r2SCAN+D3(BJ) gives Al2TeSe [P-6m2] a unit-cell volume of 223.6 Å³, a number of formula units Z of 2 and a volume per atom of 27.95 Å³.

PET-OMat-S (machine-learned potential) predicts that Ru7Cu [Fm-3m] has a unit-cell volume (Z = 4) of 437.1 Å³.

r2SCAN meta-GGA gives cadmium telluride a unit-cell volume (Z = 4) of 282.1 Å³ and a volume per atom of 35.26 Å³.

r2SCAN meta-GGA gives Pt2Te [P63/mmc] a unit-cell volume of 117.4 Å³ and a number of atoms in the cell of 6.

r2SCAN meta-GGA predicts that LaSm3O6 [Cm] has a unit-cell volume of 927.6 Å³, a number of atoms in the cell of 60 and a volume per atom of 15.46 Å³.

DFT (PBEsol) predicts that BaCuSi2 [Cmcm] has a unit-cell volume (16 atoms) of 327.5 Å³.

DFT (PBEsol) gives SrSnP [P4/nmm] a unit-cell volume (6 atoms) of 166.0 Å³ and a volume per atom of 27.66 Å³.

r2SCAN+rVV10 predicts that Ag2PbF6 [P-1] has a unit-cell volume (Z = 1) of 137.1 Å³.